{"compound": "YCo2Ge4", "space_group": "Pnma", "method": "r²SCAN", "plasma frequency [eV]": 2.80, "root-mean-square Fermi velocity [×10⁵ m/s]": 3.96, "product of resistivity and mean free path [×10⁻¹⁶ Ω m²]": 26.4, "plasma frequency along the direction where it is lowest [eV]": 1.28, "ħω_p (max) [eV]": 4.13, "ρλ along the most favorable axis [×10⁻¹⁶ Ω m²]": 12.7}